Simulation summary

MgAg2SiS4 (I-4), substitutional nitrogen impurity at the sulfur site (N_S) | r²SCAN with HSE06 band edges (remark: further charges may be stable) | transition level above valence band (0/-1) 0.81 eV | transition level below conduction band (0/-1) 2.12 eV
AgZnGaTe3 (Cm), interstitial H | HSE06 | transition level above valence band (+1/-1) 0.62 eV | transition level below conduction band (+1/-1) 0.36 eV
beta-silicon carbide, vacancy–boron defect pair (V_C–B_C) | r2SCAN | transition level above valence band (+1/0) 1.59 eV | transition level above valence band (0/-1) 1.76 eV
zinc-blende gallium arsenide (F-43m), oxygen–arsenic defect pair (O_As–As_Ga) | HSE06 (remark: at or just beyond a band edge in HSE06) | transition level above valence band (-1/-3) 1.36 eV | transition level below conduction band (-1/-3) -0.01 eV
beta-silicon nitride (P6_3/m), germanium–boron defect pair (Ge_Si–B_Si) | r2SCAN | transition level above valence band (0/-1) 0.38 eV
monoclinic HfO2 (P21/c), Ca on Hf's site next to Zr on Hf's site | r2SCAN (remark: the host may rearrange around Ca_Hf–Zr_Hf(0)) | transition level above valence band (0/-2) 0.39 eV
KZn2BO3Cl2 (R32), substitutional beryllium impurity at the boron site (Be_B) | HSE06 (remark: further charges may be stable) | transition level above valence band (0/-1) 1.27 eV | transition level below conduction band (0/-1) 4.32 eV
TaZnO3F (P-1), hydrogen interstitial (H_i) | HSE06 | transition level above valence band (+1/-1) 4.50 eV | transition level below conduction band (+1/-1) 1.47 eV
scheelite-type yttrium orthovanadate (I4_1/a), oxygen self-interstitial (O_i) | r²SCAN with HSE06 band edges | transition level above valence band (+2/+1) 0.62 eV | transition level below conduction band (+2/+1) 3.78 eV | transition level above valence band (+1/0) 1.12 eV | transition level below conduction band (+1/0) 3.28 eV | transition level above valence band (0/-2) 2.77 eV | transition level below conduction band (0/-2) 1.63 eV
Zn2CdS3 (Cc), vacancy on the cadmium sublattice (V_Cd) | HSE06 | transition level above valence band (+2/0) 0.57 eV | transition level below conduction band (+2/0) 2.25 eV | transition level above valence band (0/-2) 1.03 eV | transition level below conduction band (0/-2) 1.79 eV
ilmenite-type MgGeO3 (R-3), O vacancy | HSE06 | transition level above valence band (+2/+1) 3.24 eV | transition level below conduction band (+2/+1) 2.69 eV | transition level above valence band (+1/0) 3.28 eV | transition level below conduction band (+1/0) 2.66 eV | transition level above valence band (0/-1) 5.74 eV | transition level below conduction band (0/-1) 0.19 eV
Na2LiN3H6 (P4_2/m), vacancy on the hydrogen sublattice (V_H), site 8k at 0.24 0.31 0.43 | HSE06 | transition level above valence band (0/-1) 2.23 eV | transition level below conduction band (0/-1) 1.76 eV
X2-LSO, substitutional zirconium impurity at the lutetium site (Zr_Lu), site 8f at 0.14 0.12 0.84 | HSE06 | transition level above valence band (+1/0) 5.36 eV | transition level below conduction band (+1/0) 0.89 eV | transition level above valence band (0/-1) 6.19 eV | transition level below conduction band (0/-1) 0.06 eV
ordered Mg0.75Hg0.25O (Cmmm), substitutional nitrogen impurity at the oxygen site (N_O), site 4h at 0.22 0 0.5 | HSE06 | transition level above valence band (+1/0) 0.60 eV | transition level below conduction band (+1/0) 1.54 eV | transition level above valence band (0/-1) 1.00 eV | transition level below conduction band (0/-1) 1.14 eV
ordered CdTe0.75Se0.25 (Pmm2), substitutional neodymium impurity at the cadmium site (Nd_Cd), site 1b at 0 0.5 0.04 | r²SCAN+rVV10 with HSE06 band edges (remark: 4f levels left out) | transition level above valence band (+1/0) 1.38 eV | transition level below conduction band (+1/0) 0.01 eV
MgK2H4 (I4/mmm), magnesium self-interstitial (Mg_i) | r²SCAN with HSE06 band edges (remark: further charges may be stable) | transition level above valence band (+2/+1) 2.86 eV | transition level below conduction band (+2/+1) 1.65 eV | transition level above valence band (+1/0) 3.23 eV | transition level below conduction band (+1/0) 1.28 eV
K2Zr(BO3)2 (R-3m), K vacancy | DD-RSH-CAM (remark: further charges may be stable) | transition level above valence band (0/-1) 1.64 eV | transition level below conduction band (0/-1) 5.96 eV
ordered Ge0.5Si0.5S2 (I-4), vacancy on the sulfur sublattice (V_S) | r²SCAN with HSE06 band edges | transition level above valence band (+2/0) 1.03 eV | transition level below conduction band (+2/0) 2.55 eV | transition level above valence band (0/-1) 2.77 eV | transition level below conduction band (0/-1) 0.81 eV | transition level above valence band (-1/-2) 3.16 eV | transition level below conduction band (-1/-2) 0.42 eV
Pt3Ca2O8 (R-3m), calcium self-interstitial (Ca_i) | r²SCAN with HSE06 band edges (remark: further charges may be stable) | transition level above valence band (+2/0) 1.53 eV | transition level below conduction band (+2/0) 1.39 eV
Pb3ZrTi2O9 (Cm), Nb on Ti's site, site 2a at 0.31 0 0.82 | HSE06 (remark: further charges may be stable) | transition level above valence band (+1/0) 3.05 eV | transition level below conduction band (+1/0) 0.33 eV
chalcopyrite SnMgSb2, vacancy on the tin sublattice (V_Sn) | HSE06 (remark: further charges may be stable) | transition level above valence band (+2/0) 0.10 eV | transition level below conduction band (+2/0) 0.93 eV
TbPO4 (I41/amd), Hf on Tb's site | HSE06 (remark: 4f levels left out) | transition level above valence band (+1/0) 5.80 eV | transition level below conduction band (+1/0) 2.08 eV | transition level above valence band (0/-1) 7.45 eV | transition level below conduction band (0/-1) 0.43 eV
kesterite ZnAg2GeS4, vacancy on the silver sublattice (V_Ag), site 2c at 0 0.5 0.25 | r²SCAN with HSE06 band edges | transition level above valence band (0/-1) 0.12 eV | transition level below conduction band (0/-1) 2.04 eV
ordered W0.5Mo0.5S2 (P-3m1), substitutional fluorine impurity at the sulfur site (F_S), site 2d at 1/3 2/3 0.31 | r²SCAN+rVV10 with HSE06 band edges | transition level above valence band (0/-1) 1.26 eV | transition level below conduction band (0/-1) 0.09 eV